La4GeAsSe2 (Imma), Imma order with 62% unlike pairs | vdW-DF-cx (remark: doubtful: it includes the strain energy of another functional's geometry) | relative energy vs. P2/m ordering: 3.768 meV atom⁻¹